DFT results

1. Sc3IrGaAl2SnGe (#46): PET-OMat-S (machine-learned potential) unit cell volume 676.9 Å³, number of formula units Z 4
2. NaCr3O8 (#12): r2SCAN+U unit cell volume 314.4 Å³, number of atoms in the cell 24, volume per atom 13.10 Å³